Q: What does r²SCAN+rVV10 give for MgO4Os (space group Cmmm)?
A: The volume is 10.7 A^3/atom.

Task: estimate the r2SCAN meta-GGA result for AuGeSc (space group F-43m).
Answer: max. Γ phonon freq. (computed cell) 250.2 cm-1

Task: estimate the r2SCAN meta-GGA result for the (100) surface of CaLa2Fe3C6 (space group Amm2).
Answer: E_vac − E_F 1.81 eV

Q: What does r²SCAN+rVV10 with HSE06 band edges give for an AlAs(110) (F-43m)/Ca3WO6(10-1) (P21/c) heterostructure?
A: The valence-band edge of AlAs above that of Ca3WO6 is 3.16 eV and the conduction-band edge of AlAs above that of Ca3WO6 is 0.52 eV.

Task: estimate the r2SCAN meta-GGA result for Pd22Se3 (space group C222).
Answer: E_f -0.07 eV/atom

Q: What does HSE06 hybrid DFT give for Pb2Te3Tl2 (space group C2/m)?
A: The calculated electronic band gap is 0.87 eV.

Q: What does r²SCAN+U give for AgBr6NaPu (space group P-31c)?
A: The mean atoms-in-molecules (AIM) basin volume for Na is 9.5 Å^3, the mean atoms-in-molecules (AIM) basin volume for Ag is 20.7 Å^3, the mean atoms-in-molecules (AIM) basin volume for Pu is 19.4 Å^3 and the mean atoms-in-molecules (AIM) basin volume for Br is 38.2 Å^3.

Q: What does DD-RSH-CAM with spin-orbit coupling give for As2STe2 (space group R-3m)?
A: The calculated smallest vertical gap relative to the band gap E_g, both from DD-RSH-CAM is 0.04 eV.

Task: estimate the r2SCAN meta-GGA result for Hf2O12P2W (space group Pbcn).
Answer: main component V_zz of the EFG tensor at Hf -11.6 ×10²¹ V/m², Hf-site field-gradient asymmetry parameter 0.27, absolute value of the nuclear quadrupole coupling constant of hafnium 947 MHz, frequency of the uppermost Hf NQR line 202 MHz, main component V_zz of the EFG tensor at W 3.86 ×10²¹ V/m² and W-site field-gradient asymmetry parameter 0.40

Task: estimate the HSE06 hybrid DFT result for the random-alloy phase of SnxHf1−xO2 (x = 0.929) (space group P42/mnm).
Answer: bandgap calculated with spin–orbit coupling (SOC) 3.07 eV and calculated band gap bowing parameter -0.32 eV

Q: What does r2SCAN meta-GGA give for FeS5U2 (space group C2/c)?
A: The vib. free energy (50 K) is 34 meV/atom, the vib. free energy (100 K) is 30 meV/atom, the vib. free energy (200 K) is 12 meV/atom, the vib. free energy (298 K) is -17 meV/atom, the vib. free energy (600 K) is -147 meV/atom and the vib. free energy (1000 K) is -378 meV/atom.

Task: estimate the r²SCAN+rVV10 result for C2H6N3O4PS (space group Cc).
Answer: ΔE_hull 142 meV/atom, cohesive energy per atom 4.42 eV/atom and mass per unit volume 1.87 g/cm^3

Q: What does HSE06 hybrid DFT give for BCNa (space group P63/mmc)?
A: The calculated minimum direct band gap is 1.819 eV.

Task: estimate the r2SCAN meta-GGA result for double perovskite calcium magnesium tungstate (600 K).
Answer: lattice thermal conductivity (κ_l) along [100] 2.8 W/m·K, κ_L,b 2.6 W/m·K and c-axis lattice thermal conductivity 2.9 W/m·K

Task: estimate the HSE06 hybrid DFT result for Cu2MgSc (space group Fm-3m).
Answer: lowest zone-center optical phonon frequency (negative if imaginary) 92.05 cm-1

Task: estimate the r2SCAN meta-GGA result for barium bismuth tantalate (space group Cmc21).
Answer: energy spacing of the two uppermost valence bands 0.00 eV